Simulation summary

Formula; Symmetry; Case; Theory; Remark; Result
LaPdAgSn2; P4/nmm; -; HISS; -; DOS near E_F (about ±0.2 eV) 0.327 states/eV per atom
cubic Ta2MoPd; Fm-3m, no. 225; on the lattice of Hf2MoPd; r2SCAN; -; "DOS near E_F (about ±0.2 eV) 1.061 states/eV per atom; average Fermi velocity 3.417 10⁵ m/s; Drude ħω_p (rms average over x, y and z) 5.213 eV; directionally averaged resistivity–mean free path product 7.466 10⁻¹⁶ Ω m²"
orthorhombic CoB; Pnma, no. 62; -; r2SCAN+rVV10; -; DOS near E_F (about ±0.2 eV) 0.184 states/eV per atom
cubic Mn2CoGa; F-43m, no. 216; +1.6% biaxial strain in the (111) plane; PBEsol; doubtful; "DOS near E_F (about ±0.2 eV) 0.312 states/eV per atom; average Fermi velocity 1.707 10⁵ m/s; DOS spin polarization near E_F 79.59 %; largest local spin magnetic moment μ_spin 2.667 μ_B; strain energy 7.606 meV atom⁻¹; mean in-plane stress (negative in compression) 6.487 GPa"
cubic CuRh2Al; Fm-3m, no. 225; -; r2SCAN; -; "DOS near E_F (about ±0.2 eV) 0.903 states/eV per atom; average Fermi velocity 3.824 10⁵ m/s"
cubic TiNiCuZn; F-43m, no. 216; -; LDA; -; "DOS near E_F (about ±0.2 eV) 0.784 states/eV per atom; average Fermi velocity 2.936 10⁵ m/s"
tetragonal TiMoCu; P4/nmm, no. 129; +1.5% biaxial strain in the (100) plane, other dimensions held; TASK; -; DOS near E_F (about ±0.2 eV) 0.464 states/eV per atom
hexagonal Mn; P6_3/mmc, no. 194; at 5 GPa; r2SCAN; -; DOS near E_F (about ±0.2 eV) 1.216 states/eV per atom
WPd2Ag; P4/mmm; -0.75% biaxial strain in the (001) plane; TPSS; -; "DOS near E_F (about ±0.2 eV) 0.495 states/eV per atom; average Fermi velocity 5.430 10⁵ m/s"
AuNi3Sn3; Cm; (010) surface, 8.0 Å film; HSE06; -; DOS near E_F (about ±0.2 eV) 0.412 states/eV per atom
tetragonal Nb3Si2; P4/mbm, no. 127; -3% biaxial strain in the (110) plane, other dimensions held; LDA; -; DOS near E_F (about ±0.2 eV) 0.690 states/eV per atom
orthorhombic Sr2YScNi4Zn2; C222, no. 21; on the lattice of Sr2YScPt4Zn2; AM05; -; DOS near E_F (about ±0.2 eV) 0.631 states/eV per atom
hexagonal Zr4AsN2S; P-6m2, no. 187; (11-20) slab, 5.1 Å film; r2SCAN; -; DOS near E_F (about ±0.2 eV) 0.319 states/eV per atom
L12 Pt3Pb; Pm-3m; -; OFR2; -; "DOS near E_F (about ±0.2 eV) 0.290 states/eV per atom; average Fermi velocity 2.971 10⁵ m/s"
hexagonal CaCuSb; P6_3/mmc, no. 194; on the lattice of CaCuAs; r2SCAN; -; DOS near E_F (about ±0.2 eV) 0.197 states/eV per atom
hexagonal TiAg3; P6_3/mmc, no. 194; +2% biaxial strain in the (0001) plane; r2SCAN-L; -; "DOS near E_F (about ±0.2 eV) 0.843 states/eV per atom; DOS spin polarization near E_F 34.84 %; largest local spin magnetic moment μ_spin 1.074 μ_B"